Computed values

Task: estimate the LAK result for titanium mononitride.
Answer: conventional cell volume (Z = 4) 78.36 Å³ and volume per atom 9.794 Å³

Q: What does GGA-PBEsol give for ditantalum nitride (I41/amd, tetragonal)?
A: The conventional cell volume is 155.5 Å³, the number of formula units Z is 4 and the volume per atom is 12.95 Å³.

Task: estimate the WC result for A15 Mo3Sn (Pm-3n, cubic).
Answer: conventional cell volume 130.4 Å³ and number of atoms in the cell 8

Q: What does r²SCAN give for Y2Sc6SbAs7 (Imm2, orthorhombic)?
A: The conventional cell volume is 712.7 Å³ and the number of formula units Z is 2.

Task: estimate the r2SCAN+D4 result for SbAs3S6 (P1).
Answer: conventional cell volume 493.4 Å³, number of atoms in the cell 20 and volume per atom 24.67 Å³

Task: estimate the r2SCAN+D4 result for Cu6MgAl (P-6m2, hexagonal).
Answer: conventional cell volume (Z = 1) 98.20 Å³

Q: What does r²SCAN give for lead aluminate (Cmcm, orthorhombic)?
A: The conventional cell volume is 768.9 Å³ and the number of formula units Z is 8.

Task: estimate the GGA-PBEsol result for Li4C4Bi (R-3m, rhombohedral).
Answer: conventional cell volume (hexagonal axes, 54 atoms) 804.6 Å³

Q: What does GGA-PBE give for ordered InSb0.5As0.5 (I-42d, tetragonal)?
A: The conventional cell volume is 526.7 Å³, the number of atoms in the cell is 16 and the volume per atom is 32.92 Å³.

Q: What does LDA give for FeCuO (P4/nmm, tetragonal) (remark: not the ground state)?
A: The conventional cell volume is 58.40 Å³ and the number of formula units Z is 2.

Task: estimate the PET-OMat-S+D3(BJ) (machine-learned potential) result for SbSe (P-3m1).
Answer: conventional cell volume (Z = 6) 324.2 Å³

Task: estimate the r²SCAN result for ScPtGa (Pnma, orthorhombic).
Answer: conventional cell volume (12 atoms) 207.1 Å³

Q: What does HSE give for Sr4PSbI2 (P2/m, monoclinic)?
A: The conventional cell volume is 301.2 Å³ and the number of formula units Z is 1.

Q: What does HSE give for HfSnO4 (Cmmm)?
A: The conventional cell volume (12 atoms) is 147.8 Å³.

Q: What does HSE give for MgLaCuGa (F-43m)?
A: The conventional cell volume is 346.6 Å³, the number of formula units Z is 4 and the volume per atom is 21.66 Å³.

Q: What does rev-vdW-DF2 give for 2H-chromium diselenide?
A: The conventional cell volume is 112.7 Å³ and the number of formula units Z is 2.

Q: What does SevenNet-0 (machine-learned potential) give for Hf3C2F (P-3m1)?
A: The conventional cell volume (6 atoms) is 74.08 Å³.

Q: What does GGA-PBE give for Sc2InAlGaN5 (Cm, monoclinic)?
A: The conventional cell volume is 219.8 Å³ and the number of formula units Z is 2.

Q: What does r²SCAN give for Ta4RhAu3 (I4/mmm, tetragonal)?
A: The conventional cell volume (Z = 2) is 267.9 Å³.

Q: What does CHGNet 0.3.0 (machine-learned potential) give for CuGaW2O8 (C2/c)?
A: The conventional cell volume (48 atoms) is 542.5 Å³.

Q: What does r²SCAN give for HfZr5O6 (P-62m, hexagonal)?
A: The conventional cell volume is 153.9 Å³ and the number of formula units Z is 1.

Task: estimate the GGA-PBEsol result for LiScIrSb (F-43m).
Answer: conventional cell volume (Z = 4) 259.2 Å³

Task: estimate the rev-vdW-DF2 result for alpha-GeSe (Pnma).
Answer: conventional cell volume 188.7 Å³ and number of atoms in the cell 8

Task: estimate the GGA-PBEsol result for α-cobalt (P63/mmc, hexagonal).
Answer: conventional cell volume 20.63 Å³ and number of atoms in the cell 2